First-principles data

Compound; Space group; System; Functional; Remark; Calculated largest Eg near the Fermi energy [eV]
Ba2TeS4; P2_1/m; P-on-S substitution (site 1 of 3), sublattice concentration 1/16; HSE06 hybrid DFT; doubtful; 0.852